Simulation summary

Compound  Symmetry  Theory  Result
Mn₄Sr₂SbP₃  P4mm  r2SCAN+rVV10  unit cell volume 209.4 Å³; number of formula units Z 1
SnPd₄Ag  F4̄3m  SevenNet-l3i5 (machine-learned potential)  unit cell volume 419.9 Å³; number of formula units Z 4; volume per atom 17.50 Å³
HoLi₃Cl₆  P321  r2SCAN+rVV10  unit cell volume (Z = 3) 626.1 Å³; volume per atom 20.87 Å³
hcp Y  P63/mmc  DFT (LDA)  unit cell volume (2 atoms) 59.74 Å³; volume per atom 29.87 Å³
ordered Si₀.₅Sn₀.₅  Pmma  DFT (LDA)  unit cell volume (4 atoms) 104.6 Å³; volume per atom 26.16 Å³
Al₂Pt₂Rh  C2/m  AM05  unit cell volume (Z = 2) 148.7 Å³
zinc-blende AlP  F-43m  DFT-r2SCAN  unit cell volume 163.9 Å³; number of formula units Z 4; volume per atom 20.49 Å³
ZnNa₂S₂  Ibam  r2SCAN+rVV10  unit cell volume 410.0 Å³; number of atoms in the cell 20